According to DFT (PBEsol), rhombohedral As₃B₇P₂Sb₂ (space group R3m) has a unit cell volume (hexagonal axes) of 594.4 Å³, a number of formula units Z of 3 and a volume per atom of 14.15 Å³.
According to r2SCAN+SOC, Zr2InZn (space group P4/mmm) has a unit cell volume (Z = 1) of 80.31 Å³.
At the PET-OMat-S (machine-learned potential) level, hexagonal AgSb (space group P6₃/mmc) shows a unit cell volume (4 atoms) of 97.81 Å³.
According to r2SCAN meta-GGA, rhombohedral Cd₁₇Tl₂ (space group R-3m) has a unit cell volume (hexagonal axes, Z = 3) of 1346 Å³.